formula; space group; theory; result
orthorhombic Hf3Zr3Sn2; Pmmm, No. 47; r2SCAN meta-GGA; ρ × λ (worst axis) 16.2 ×10⁻¹⁶ Ω m²
Zr2Mo3Ge4; P21/c; r2SCAN meta-GGA; ρ × λ (worst axis) 22.8 ×10⁻¹⁶ Ω m²
orthorhombic dimolybdenum nitride (Mo2N); Pmm2, No. 25; r2SCAN meta-GGA; ρ × λ (worst axis) 34.1 ×10⁻¹⁶ Ω m²
hexagonal Pd6ZnSb2; P-62m, No. 189; r2SCAN meta-GGA; ρ × λ (worst axis) 19.2 ×10⁻¹⁶ Ω m²
Ir3Zn5; Cmmm; r2SCAN meta-GGA; ρ × λ (worst axis) 17.0 ×10⁻¹⁶ Ω m²
tetragonal HfNbPd; P4/nmm, No. 129; r2SCAN meta-GGA; ρ × λ (worst axis) 14.7 ×10⁻¹⁶ Ω m²
Mg4ZnIn4; I4/mmm; r2SCAN meta-GGA; ρ × λ (worst axis) 11.0 ×10⁻¹⁶ Ω m²
tetragonal Co4Zn3; I4/mmm, No. 139; r2SCAN meta-GGA; "ρ × λ (worst axis) 14.8 ×10⁻¹⁶ Ω m²; spin polarization of the current 52 %"